Calculated properties

With DFT-r2SCAN, we obtain for ZrScYO$_5$ (P31m) a heat of formation of -3.83 eV per atom.